First-principles data

r²SCAN+rVV10 run on RbGdBeSe3 (Cmcm) finished: distance to the next valence band of its spin = 0.00 eV
LDA run on orthorhombic NbCo5PtAl (Amm2, no. 38) finished: calculated band gap = 0.0 eV
r²SCAN run on Aurivillius-phase SrBi2Ta2O9 (Cmc21) finished: largest Pockels coefficient = 19.6 pm/V, largest n3r = 235 pm/V, largest n3r over the permittivity along the field = 3.32 pm/V
r²SCAN run on full-Heusler Rh2MnSi finished: calculated band gap = 0.0 eV
r²SCAN+rVV10 run on rhombohedral Ti5Al2C3 (0001)/trigonal Mg4Nb2O9 (0001) junction (remark: this method failed a lab check: work of separation) finished: work of separation = 3.06 J/m²
r²SCAN run on cubic Cu6ScO8Cl (Fm-3m, no. 225) finished: net moment = 0.1 μB per atom
r²SCAN+rVV10 run on tetragonal LaZnPO (P4/nmm, no. 129) finished: energy of formation = -2.1 eV per atom
r²SCAN with HSE06 band edges run on triclinic CaSi2O5, H_i defect, under the most favorable growth conditions for the defect finished: formation energy with Fermi level at valence band top (charge +1) = -1.90 eV, formation energy with Fermi level at valence band top (charge -1) = 7.04 eV
r²SCAN run on trigonal K3ScSb2O6 (P-3m1, no. 164), T = 300 K finished: median free path (heat carriers) = 20 nm, median speed (heat carriers) = 2.8 km/s, median lifetime (heat carriers) = 7.1 ps
rVV10 run on BeAl2O4 (Pnma) finished: elastic constant C33 = 482 GPa, elastic constant C44 = 132 GPa, elastic constant C66 = 127 GPa
r²SCAN run on orthorhombic Ba2AlGe3 (Pmm2, no. 25) finished: nearest neighbours (Al–Ge) = 2.52 Å, nearest neighbours (Ge–Ge) = 2.53 Å, nearest neighbours (Ba–Ge) = 3.50 Å
r²SCAN run on orthorhombic ReCoB (Pnma, no. 62) finished: energy of formation = -0.2 eV per atom
PBEsol run on cubic Tl4As3Bi (P-43m, no. 215) finished: Poisson's ratio (Hill average) = 0.347, longitudinal speed of sound in a polycrystal = 2.737 km/s, transverse speed of sound in a polycrystal = 1.325 km/s, elastic Debye temperature = 138.6 K
r²SCAN run on cubic Co2MnSn (110) (Fm-3m, no. 225), Co2MnSn-terminated, with Co2MnSn beneath finished: surface energy = 1.8 J/m²
rev-vdW-DF2 run on ZrTa3Al2C2 (P3m1) finished: density of states within about 0.4 eV of the Fermi level = 0.326 states/eV per atom
r²SCAN+U run on orthorhombic Sr2VMoO6 (Cmmm, no. 65) finished: mean Bader charge (Sr) = 1.64 e, mean Bader charge (V) = 2.18 e, mean Bader charge (Mo) = 2.38 e, mean Bader charge (O) = -1.31 e
r²SCAN run on rhombohedral Mn4As6S3 (R3m, no. 160) finished: mean Bader charge (Mn) = 0.99 e, mean Bader charge (As) = -0.25 e, mean Bader charge (S) = -0.81 e
HISS run on BaPdIn (P-62m), (10-10) surface, 6.7 Å film (remark: doubtful) finished: density of states within about 0.2 eV of the Fermi level = 0.474 states/eV per atom
r²SCAN+U run on trigonal CoPtF6 (P-31c, no. 163) finished: energy above hull = 11 meV/atom, density = 6.36 g/cm³, formation energy with spin-orbit coupling = -1.893 eV/atom [measured: CoPtF6 (LiSbF6 type, R-3): density = 6.09 g/cm³ (powder)]
r²SCAN+rVV10 run on triclinic C7H3Br2NO (P-1, no. 2) finished: energy above hull = 332 meV/atom, cohesive energy = 5.13 eV/atom, density = 2.45 g/cm³
r²SCAN run on Tl7AgTi8W8O40F8 (Cm), (11-1) surface finished: surface energy = 0.6 J/m²
HSE06 run on double perovskite strontium copper tellurate (remark: with a line 82% as strong at 375 cm⁻¹) finished: strongest infrared line in HSE06 = 669 cm⁻¹
HSE06 run on BaTm2CoO5 (Pnma) (remark: 4f moments left out) finished: sizes of the largest moments within atomic spheres (Co) = 2.51 μB
HSE06 run on andalusite (Al2SiO5), V_Si defect (remark: further charges may be stable) finished: transition level above valence band (-2/-3) = 4.34 eV, transition level below conduction band (-2/-3) = 2.48 eV, transition level above valence band (-3/-4) = 4.69 eV, transition level below conduction band (-3/-4) = 2.14 eV
PBEsol run on A15 Nb3Si, (111) in-plane biaxial strain of +2.4%, no out-of-plane cell relaxation finished: density of states within about 0.2 eV of the Fermi level = 1.375 states/eV per atom, energy relative to the unstrained cell = 23.13 meV/atom, mean in-plane stress, positive in tension = 9.224 GPa
r²SCAN+rVV10 run on monoclinic In3SnSe6 (P21/m, no. 11) finished: plasma frequency = 1.67 eV, rms Fermi velocity = 4.77 ×10⁵ m/s, resistivity times mean free path = 88.4 ×10⁻¹⁶ Ω m², lowest plasma frequency = 0.89 eV, highest plasma frequency = 2.56 eV, resistivity times mean free path along best axis = 38.4 ×10⁻¹⁶ Ω m²
G₀W₀@HSE06 run on orthorhombic Cs2Sb (Pnma, no. 62), r2SCAN+rVV10 optimized structure finished: calculated least direct gap = 1.44 eV
r²SCAN+rVV10 run on orthorhombic BaGeSe2 (Pmc21, no. 26) finished: energy above hull = 82 meV/atom, cohesive energy = 4.24 eV/atom, density = 5.31 g/cm³
r²SCAN run on Li2Ca4Si4O13 (P-1) finished: shear modulus = 50 GPa, Young's modulus = 125 GPa
r²SCAN run on hexagonal Cu6ZnAl (P-6m2, no. 187) finished: shear modulus = 54.7 GPa, Young's modulus = 146 GPa, Poisson ratio = 0.34, density = 8.21 g/cm³, hydrostatic bulk modulus = 151 GPa, universal anisotropy index = 0.42
r²SCAN run on rhombohedral ordered ScTe0.5S0.5 (R-3m, no. 166), same cell size and shape as Y2TeS (remark: doubtful) finished: resistivity at 300 K = 179 μΩ cm
r²SCAN run on hexagonal Na3Ca3AlP4 (21-30) (P63mc, no. 186), terminated by Na (out of NaCa), with Ca, Na (out of NaAlP), P, P, Ca, Na, P, AlP (out of NaAlP), Ca (out of NaCa) and NaCa beneath finished: outer atoms move out from slab middle (Na) = -0.11 Å